{"compound": "orthorhombic rubidium copper silicide Rb₃CuSi₄", "space_group": "Pmmn, no. 59", "method": "r²SCAN", "energy above hull [meV/atom]": 0.0, "cohesive energy [eV/atom]": 3.23, "density [g/cm³]": 2.91}